Formula, System, Method, Remark, Result
amorphous O66.67Ti33.33, Mo_{Ti} defect, HSE06, this method missed its lab check; a learned potential made the glass, spread (1σ) across sites of the vertical defect level above E_v for charge +2 to +1 0.15 eV; spread (1σ) across sites of the vertical defect level above E_v for charge +1 to +2 0.08 eV; spread (1σ) across sites of the vertical defect level above E_v for charge 0 to +1 0.11 eV; spread (1σ) across sites of the vertical defect level above E_v for charge -1 to 0 0.22 eV
1T-TaS2–single-layer GeSe interface, -, r²SCAN+rVV10, -, energy per unit area to separate the interface into unrelaxed slabs 0.361 J/m^2; interface distance d 3.14 Å; contact work function 5.19 eV